Computed values

## In2V2O7 (C2/m)
r2SCAN results
D_calc: 5.03 g cm⁻³
energy above the convex hull of competing phases: 16 meV/atom
cohesive energy of the solid: 5.36 eV atom⁻¹

## FeN₃Sr₃ (P6₃/m)
r2SCAN results
D_calc: 4.52 g cm⁻³
cohesive energy of the solid: 4.29 eV atom⁻¹
DOS at EF: 0.029 per eV per atom